{"compound": "calcite-type InBO3", "space_group": "R-3c", "method": "r2SCAN meta-GGA", "rms displacement along one axis at 0 K (In) [Å]": 0.032, "rms displacement along one axis at 0 K (B) [Å]": 0.051, "rms displacement along one axis at 0 K (O) [Å]": 0.054}
{"compound": "Cr3O4", "space_group": "I41/amd", "method": "r2SCAN+U", "rms displacement along one axis at 0 K (Cr) [Å]": 0.040, "rms displacement along one axis at 0 K (O) [Å]": 0.051}
{"compound": "BeCdSi2P4", "space_group": "I-4, tetragonal", "method": "r2SCAN meta-GGA", "rms displacement along one axis at 0 K (Be) [Å]": 0.070, "rms displacement along one axis at 0 K (Cd) [Å]": 0.041, "rms displacement along one axis at 0 K (Si) [Å]": 0.047, "rms displacement along one axis at 0 K (P) [Å]": 0.047}
{"compound": "HfNiSi", "space_group": "Pnma", "method": "r2SCAN meta-GGA", "rms displacement along one axis at 0 K (Hf) [Å]": 0.028, "rms displacement along one axis at 0 K (Ni) [Å]": 0.040, "rms displacement along one axis at 0 K (Si) [Å]": 0.044}
{"compound": "MgAuF5", "space_group": "P-1, triclinic", "method": "r2SCAN meta-GGA", "rms displacement along one axis at 0 K (Mg) [Å]": 0.052, "rms displacement along one axis at 0 K (Au) [Å]": 0.033, "rms displacement along one axis at 0 K (F) [Å]": 0.067}
{"compound": "Zr5Sn3Se", "space_group": "P6_3/mcm, hexagonal", "method": "r2SCAN meta-GGA", "rms displacement along one axis at 0 K (Zr) [Å]": 0.037, "rms displacement along one axis at 0 K (Sn) [Å]": 0.035, "rms displacement along one axis at 0 K (Se) [Å]": 0.038}
{"compound": "BaZrF6", "space_group": "P21/c", "method": "r2SCAN meta-GGA", "rms displacement along one axis at 0 K (Ba) [Å]": 0.041, "rms displacement along one axis at 0 K (Zr) [Å]": 0.038, "rms displacement along one axis at 0 K (F) [Å]": 0.065}
{"compound": "SrBiO2Br", "space_group": "Cmcm", "method": "r2SCAN meta-GGA", "rms displacement along one axis at 0 K (Sr) [Å]": 0.042, "rms displacement along one axis at 0 K (Bi) [Å]": 0.032, "rms displacement along one axis at 0 K (O) [Å]": 0.058, "rms displacement along one axis at 0 K (Br) [Å]": 0.053}